First-principles data

Task: estimate the r2SCAN result for Ni<sub>2</sub>SnTi<sub>2</sub> in P4/mbm.
Answer: titanium 3d density of states at the Fermi energy per eV per titanium atom 0.80, nickel 3d density of states at the Fermi energy per eV per nickel atom 0.34, tin 5s density of states at the Fermi energy per eV per tin atom 0.016 and tin 5p density of states at the Fermi energy per eV per tin atom 0.15